Calculated properties

ZrCuP in #62 by PBEsol → unit cell volume 174.0 Å³, number of atoms in the cell 12, volume per atom 14.50 Å³
Ti3WCu3 in #160 by PBEsol → unit cell volume (hexagonal axes) 301.3 Å³, number of formula units Z 3, volume per atom 14.35 Å³
L12 LuPt3 in #221 by r²SCAN → unit-cell volume (Z = 1) 66.52 Å³
Fe2Co2PtNi in #123 by EAM (force field) → volume of the unit cell 69.21 Å³, number of formula units Z 1
GaAl2 in #139 by PBE → unit cell volume 101.9 Å³, number of atoms in the cell 6
Sc3Sn2N4 in #166 by r²SCAN → unit cell volume (hexagonal axes, Z = 3) 451.6 Å³, volume per atom 16.73 Å³
PuNi3-type NdIr3 by r²SCAN → volume of the unit cell (hexagonal axes) 654.1 Å³, number of atoms in the cell 36
CsBa2Ac8Al7Ti2Ta2O34 in P4/mmm by r²SCAN → volume of the conventional unit cell 711.8 Å³, number of atoms in the cell 56, volume per atom 12.71 Å³
Ca2MnSb2 in #72 by r²SCAN → unit-cell volume (Z = 4) 576.4 Å³, volume per atom 28.82 Å³
Pb4Sn2S3Se3 in #8 by optB88-vdW → volume of the unit cell 693.7 Å³, number of formula units Z 2, volume per atom 28.90 Å³
MnAl in #123 by PBE → unit cell volume 26.38 Å³, number of atoms in the cell 2, volume per atom 13.19 Å³
Sc2InAl3N6 in #38 by PET-OMAD-S (machine-learned potential) → unit cell volume (Z = 2) 242.9 Å³
BaS in #194 by r²SCAN → unit cell volume 130.4 Å³, number of atoms in the cell 4
Zr4CO3 in #221 by MS2 → volume of the unit cell (Z = 1) 97.09 Å³
Ti6GaPb in #187 by PET-MAD-S 1.6 (machine-learned potential) → cell volume (8 atoms) 140.2 Å³
ordered In0.8Ga0.2P0.2As0.8 in #44 by r²SCAN → unit cell volume (20 atoms) 534.6 Å³, volume per atom 26.73 Å³